Au3CuInBi (P3m1); PET-OMat-S (machine-learned potential) (remark: doubtful: it relaxed to a cell whose proportions differ from the given one's by over 8%); bulk modulus 60 GPa
La3Ir2In4 (P-6); r2SCAN; interband ε2 (3 eV) 12; interband ε2 (5 eV) 7.9
rhombohedral HfP2Se6 (R3); r2SCAN+rVV10; volume 26.8 Å³/atom
NiAs-type SnAu, bismuth substitutional on gold (Bi_Au), 1/16 substitution; BEEF-vdW (remark: doubtful: it includes the strain energy of another functional's geometry); substitution energy 1.08 eV
orthorhombic Ta-Ti-Mo compound TaTi3Mo4 (Pmmm); PET-OMat-S (machine-learned potential); lowest optical phonon at the zone centre (negative if imaginary) 74.91 cm⁻¹
orthorhombic cesium manganese tantalum sulfide Cs2MnTaS4 (Fddd); r2SCAN+rVV10; energy above hull 88 meV/atom; cohesive energy 4.55 eV/atom; density 4.26 g/cm³; formation energy with spin-orbit coupling -1.337 eV/atom
rhombohedral GaIn3Se2S2 (R3m), ε_[11-20] = +1.5%, uniaxial; HSE06+D3(BJ) (remark: without LO-TO splitting); top optical phonon 298 cm-1
TbAl3(BO3)4 (R32); r2SCAN; electron density of states mass 5.6 m_e; effective density of conduction states at 300 K 3.3e+20 per cm³; distance to the next conduction band 0.47 eV; hole mass 36 m_e; hole density of states mass 26 m_e; effective density of valence states at 300 K 3.3e+21 per cm³
P-4m2 Si3Ge(112) [diamond structure (110)] covered by I-42d CuAlS2(110); r2SCAN+rVV10 with HSE06 band edges; valence offset (film less substrate) -1.47 eV; conduction offset (film less substrate) 0.839 eV
tetragonal Sr-Pd-In compound SrPd4In8 (I4/mmm); r2SCAN; field gradient Vzz (Sr) 2.56 ×10²¹ V/m²; field gradient's asymmetry (Sr) 0.00; quadrupole coupling size (Sr) 18.9 MHz; highest NQR line (Sr) 3.15 MHz; field gradient Vzz (Pd) -4.07 ×10²¹ V/m²; field gradient's asymmetry (Pd) 0.02
Ag2MgSiTe4 (I-42m), Ag on Mg's site; r2SCAN+rVV10 with HSE06 band edges; unpaired electrons (charge 0) 1; unpaired electrons (charge -1) 0.00
B2 nickel monoaluminide (Pm-3m); LDA; elastic constant C33 244 GPa; elastic constant C44 134 GPa; elastic constant C66 134 GPa; vs lab value: C44 112 GPa (B2, single crystal, 298 K)
spinel zinc gallate; r2SCAN; volume 10.3 Å³/atom
Ge3SiO8 (P3221), interstitial Ge; r2SCAN with HSE06 band edges (remark: further charges may be stable); zero phonon line (hole capture at charge 0) 3.16 eV; relaxation energy (hole capture at charge 0) 0.93 eV; mean phonon energy (hole capture at charge 0) 64 meV; classical barrier to nonradiative capture (hole capture at charge 0) 1.35 eV; emission peak if radiative (hole capture at charge 0) 2.24 eV; emission width at 300 K (hole capture at charge 0) 0.62 eV
orthorhombic rubidium lithium vanadium telluride Rb2LiVTe4 (Fddd); r2SCAN+rVV10; field gradient Vzz (Te) 6.75 ×10²¹ V/m²; field gradient's asymmetry (Te) 0.30
LuIn(BO3)2 (R-3); r2SCAN shifted to the HSE06 gap; refractive index at 589 nm (across c) 1.83; refractive index at 589 nm (along c) 1.76